compound	space group	system	functional	bulk modulus [GPa]	experiment
Th$_{3}$Te	#57	-	r2SCAN	57	-
Zn$_{2}$BeO$_{3}$	#44	-	r2SCAN	168	-
Ti2Se	P63/mmc	-	PBEsol	122	-
Ba$_{3}$Pd$_{4}$Sn$_{2}$	#12	-	r2SCAN	54	-
FeIr$_{2}$	#63	-	r2SCAN	282	-
anti-NiAs-type CrH	-	-	r²SCAN+rVV10	92	bulk modulus = 248 GPa (298 K, DAC XRD compression)
ScTiTaMoC$_{4}$	#187	-	r2SCAN	274	-
CdScPS	#160	fixed CdInPS cell	HSE06	63	-